Simulation summary

At the HSE06 level, ordered Cs2.5K0.5CdO5N (space group P-1) shows a computed smallest direct gap of 2.40 eV and a bandgap calculated with spin–orbit coupling (SOC) of 2.40 eV.
At the HSE06 level, SrNi2As2O8 (space group R-3) shows a computed smallest direct gap of 4.82 eV.
According to HSE06, IrRuBa3LiO9 (space group P63mc) has a computed smallest direct gap of 1.66 eV.
According to QSGW with the vertex, Ta2Sn2O7 (space group Fd-3m) (with r2SCAN cell and atomic positions) has a computed smallest direct gap of 3.20 eV.
At the HSE06 level, C8H10N2O2 (space group P21) shows a computed smallest direct gap of 4.95 eV and a bandgap calculated with spin–orbit coupling (SOC) of 4.95 eV.
According to r2SCAN+rVV10, In3PbCs3Br8 (space group R-3m) has a computed smallest direct gap of 2.81 eV and a bandgap calculated with spin–orbit coupling (SOC) of 2.45 eV.
At the HSE06 level, Rb2BO3H (space group Pnma) shows a computed smallest direct gap of 4.91 eV and a bandgap calculated with spin–orbit coupling (SOC) of 4.91 eV.
At the r2SCAN+rVV10 level, GaBr2F (space group Pnna) shows a computed smallest direct gap of 3.56 eV.
At the HSE06 level, C22H30Cl4N8Pd (space group P-1) shows a computed smallest direct gap of 3.66 eV and a bandgap calculated with spin–orbit coupling (SOC) of 3.60 eV.
At the HSE06 level, C18H28N4O8 (space group P-1) shows a computed smallest direct gap of 6.12 eV and a bandgap calculated with spin–orbit coupling (SOC) of 6.06 eV.
At the r2SCAN+rVV10 level, MnFrAs (space group P4/nmm) shows a computed smallest direct gap of 0.88 eV and a bandgap calculated with spin–orbit coupling (SOC) of 0.84 eV.
At the HSE06 level, KLi2AcCl6 (space group R3) shows a computed smallest direct gap of 6.18 eV, a bandgap calculated with spin–orbit coupling (SOC) of 6.15 eV and a computed direct gap E_g,dir with spin-orbit coupling included of 6.15 eV.
According to HSE06, Ag3RbCs2P2 (space group R-3m) has a computed smallest direct gap of 2.22 eV and a bandgap calculated with spin–orbit coupling (SOC) of 2.09 eV.
At the HSEsol level, ZnAlSbTe (space group R3m) shows a computed smallest direct gap of 1.99 eV, a bandgap calculated with spin–orbit coupling (SOC) of 1.74 eV, a crystallographic density D_x of 5.00 g/cc and an energy relative to competing phases of 10 meV/atom.
According to r²SCAN, Ge2O3F2 (space group P-1) has a computed smallest direct gap of 2.55 eV.
At the HSE06 level, ZrAg3F7 (space group Cm) shows a computed smallest direct gap of 3.55 eV, a bandgap calculated with spin–orbit coupling (SOC) of 3.45 eV and a computed direct gap E_g,dir with spin-orbit coupling included of 3.49 eV.
At the HSE06 level, KInSe2O8 (space group R-3) shows a computed smallest direct gap of 5.08 eV and a bandgap calculated with spin–orbit coupling (SOC) of 4.91 eV.
According to HSE06, Mg2AsN3 (space group Cmc21) has a computed smallest direct gap of 4.29 eV, a crystallographic density D_x of 3.85 g/cc and an energy relative to competing phases of -87 meV/atom.
At the HSE06 level, Ca5MgO6 (space group C2/m) shows a computed smallest direct gap of 6.02 eV.
According to HSE06+D3, W7Te6S8 (space group P-6) has a computed smallest direct gap of 1.33 eV, a bandgap calculated with spin–orbit coupling (SOC) of 0.97 eV, a crystallographic density D_x of 8.84 g/cc and an energy relative to competing phases of 50 meV/atom.
According to HSE06, BaNa2Si2O6 (space group P21) has a computed smallest direct gap of 6.07 eV and a bandgap calculated with spin–orbit coupling (SOC) of 6.07 eV.
According to HSE06, ordered Sr0.5Ca0.5IBr (space group C2/m) has a computed smallest direct gap of 5.07 eV, a bandgap calculated with spin–orbit coupling (SOC) of 4.67 eV and a computed direct gap E_g,dir with spin-orbit coupling included of 4.83 eV.
According to HSE06, CdRb2PH (space group P21/m) has a computed smallest direct gap of 2.43 eV and a bandgap calculated with spin–orbit coupling (SOC) of 2.33 eV.
According to HSE06, CuGaAlF7 (space group Imma) has a computed smallest direct gap of 3.23 eV and a bandgap calculated with spin–orbit coupling (SOC) of 3.12 eV.
According to r2SCAN+U+rVV10, FeLa3O6 (space group Cmc21) has a computed smallest direct gap of 3.59 eV.
At the HSE06 level, VCdO3Cl (space group Pnma) shows a computed smallest direct gap of 4.21 eV.
At the HSE06 level, ZrMgN2 (space group R-3m) shows a computed smallest direct gap of 3.18 eV and a bandgap calculated with spin–orbit coupling (SOC) of 2.03 eV.
At the HSE06 level, KAlO2 (space group Pbca) shows a computed smallest direct gap of 5.87 eV and a bandgap calculated with spin–orbit coupling (SOC) of 5.87 eV.
At the HSE06+D3 level, zinc-blende ZnPo shows a computed smallest direct gap of 0.62 eV, a crystallographic density D_x of 7.50 g/cc and an energy relative to competing phases of -255 meV/atom. Measurements on it find a density of 7.2 g/cm³ (sphalerite).
According to HSE06, Dy3Se4O12F (space group P63mc) (remark: 4f levels left out) has a computed smallest direct gap of 5.49 eV.
At the HSE06 level, BiY2K3O6 (space group C2/m) shows a computed smallest direct gap of 4.30 eV, a bandgap calculated with spin–orbit coupling (SOC) of 3.86 eV and a computed direct gap E_g,dir with spin-orbit coupling included of 3.86 eV.
According to r2SCAN+rVV10, Tl3Ba2US6 (space group C2/m) has a computed smallest direct gap of 1.40 eV and a bandgap calculated with spin–orbit coupling (SOC) of 1.19 eV.